First-principles data

When MoN [Cmce] is calculated with DFT (r2SCAN), the E_f is -0.52 eV/atom. Measurements on MoN (phase not stated) find a formation enthalpy of -17 kcal/mol.